Computed values

According to r²SCAN, ScGaAlN3 (Imm2) has a lowest optical phonon at the zone centre (negative if imaginary) of 135.3 cm⁻¹. According to r²SCAN+rVV10, SnClI (Pnma) has a lowest optical phonon at the zone centre (negative if imaginary) of 21.16 cm⁻¹.